Calculated properties

SevenNet-0 (machine-learned potential) predicts that monoclinic ordered Ba0.5Sr1.5CdSb2 [Cm, no. 8] (remark: doubtful: it relaxed to a cell whose proportions differ from the given one's by over 8%) has an isotropic aggregate V_S of 1.384 km/s and an elastic-constant Debye temperature T_D of 139.3 K. hybrid DFT (HSE06) predicts that orthorhombic ordered Mg0.5Hg0.5S [Pna2_1, no. 33] has a computed band gap of 2.4 eV. DFT (r2SCAN) gives tetragonal lanthanum iridium copper germanide La2Ir3CuGe4 [P-4m2, no. 115] a magnitude of C_Q(Cu) of 16.2 MHz and a maximum copper nuclear quadrupole resonance (NQR) frequency of 8.10 MHz. DFT (PBEsol) gives tetragonal HfGeO4 [I4_1/a, no. 88] a one-third of the trace of the high-frequency dielectric tensor of 4.756, an isotropically averaged refractive index n(λ → ∞) of 2.181 and a linear birefringence (e-ray index minus o-ray index) of -0.065. r²SCAN+rVV10 predicts that cubic Cs3SbS3 [P2_13, no. 198] has a formation enthalpy of -1.2 eV/atom. r²SCAN+U predicts that LiCrV(PO4)2(OH)2 [P1] has a saturation magnetisation μ_0M_s of 0.27 T. hybrid DFT (HSE06) gives PuNi3-type YIr3 a computed band gap of 0.0 eV. Experimentally, it has a band gap of 0 eV (a metal, no gap). DFT (r2SCAN) gives tetragonal scandium rhodium boride ScRh4B4 [P4_2/nmc, no. 137] a Sc 3d projected DOS at the Fermi level (states/eV per Sc atom) of 0.83, a Rh 4d projected DOS at the Fermi level (states/eV per Rh atom) of 0.53 and a B 2p projected DOS at the Fermi level (states/eV per B atom) of 0.25.